Calculated properties

MgGeP (R-3m) / DFT-r2SCAN / atomic volume: 23 Å³ per atom
Zn7Cd8ReSi16P32 (C2) / DFT-r2SCAN / atomic volume: 20 Å³ per atom